## Y3Mg3CuGa2 (space group P-62m)
r²SCAN results
volume: 22.1 Å^3/atom

## Na3AuGe4 (space group Pmmn)
r²SCAN results
volume: 23.6 Å^3/atom

## TiTaRe3 (space group Fmm2)
GGA-PBEsol results
volume: 15.2 Å^3/atom

## CsZn4BiAs2 (space group P4/mmm), at 1.5 GPa
GGA-PBEsol results
volume: 23.4 Å^3/atom

## Hf2AlN MAX phase
GGA-PBEsol results
volume: 15.4 Å^3/atom

## Zn7S4Te3 (space group R3m)
Stillinger-Weber (force field) results
volume: 23.5 Å^3/atom

## CsTlAgCl3 (space group P21/m)
r2SCAN+rVV10 results
volume: 34.3 Å^3/atom

## InGaSe2Te (space group Cm), -2.25% isotropic strain within the (001) plane
LDA results
volume: 26.2 Å^3/atom

## BeHg2Se2Te (space group P3m1)
r²SCAN results
volume: 27.1 Å^3/atom

## ZrTiSi2 (space group Pmn21)
r²SCAN results
volume: 16.2 Å^3/atom

## Hf5ZrSn2Ge (space group Amm2), +2.4% uniaxial strain parallel to [010]
SevenNet-0 (machine-learned potential) results
volume: 21.6 Å^3/atom

## SnZn4Se5 (space group I-4)
MACE-MPA-0 (machine-learned potential) results
volume: 26.5 Å^3/atom

## zinc-blende SiGe (space group F-43m), +2% uniaxial strain along [001]
r²SCAN results
volume: 21.5 Å^3/atom

## Sn2Hg2SeTe3 (space group R-3m)
r²SCAN results
volume: 28.9 Å^3/atom

## Sr2H3Br (space group P-3m1)
GGA-PBEsol results
volume: 17.3 Å^3/atom

## Sc4GeS3 (space group I4/mmm)
r²SCAN results
volume: 18.5 Å^3/atom

## Ta3Re2 (space group I4/mmm)
revTPSS results
volume: 16.2 Å^3/atom

## Al2SeS2 (space group I41md)
r2SCAN+rVV10 results
volume: 24.0 Å^3/atom

## Ca4Pt2Pd (space group R-3m)
PET-OMat-S (machine-learned potential) results
volume: 24.5 Å^3/atom

## WGeO4 (space group P4/mmm), pressurized to 3 GPa
GGA-PBEsol results
volume: 9.4 Å^3/atom

## Mg2AgIn3 (space group Pmm2)
r²SCAN results
volume: 22.8 Å^3/atom

## CaTi2O5 (space group Cmcm)
r²SCAN results
volume: 14.8 Å^3/atom

## B4As3P (space group P-43m)
GGA-PBEsol results
volume: 13.1 Å^3/atom

## C7H16NPSi (space group P21/m)
r2SCAN+rVV10 results
volume: 9.8 Å^3/atom

## Cs5AuO2Te (space group P4/mmm)
optB88-vdW results
volume: 39.4 Å^3/atom

## C12H8AgN5S3 (space group C2)
rVV10 results
remark: doubtful: it relaxed to a cell whose proportions differ from the given one's by over 8%
volume: 12.7 Å^3/atom

## PbHg2ZnTe4 (space group Pmm2)
GGA-PBEsol results
volume: 35.2 Å^3/atom

## La2Pd4Ge3Si (space group P-4m2)
r²SCAN results
volume: 19.2 Å^3/atom

## K4Cu2O3 (space group P-1)
r2SCAN+U results
volume: 21.7 Å^3/atom

## Sr2AgWO6 (space group C2/m)
r²SCAN results
volume: 13.8 Å^3/atom

## CrMoCN (space group P3m1)
GGA-PBEsol results
volume: 9.0 Å^3/atom

## TcCuF6 (space group R-3), -1.5% isotropic strain within the (0001) plane
r²SCAN results
volume: 11.9 Å^3/atom